DFT results

Task: estimate the r2SCAN+rVV10 result for C9H12LiNO3 in P-1.
Answer: single-crystal elastic constant C11 41.6 GPa, single-crystal elastic constant C12 6.8 GPa, single-crystal elastic constant C13 7.7 GPa, single-crystal elastic constant C22 21.1 GPa, single-crystal elastic constant C23 3.5 GPa and single-crystal elastic constant C33 30.2 GPa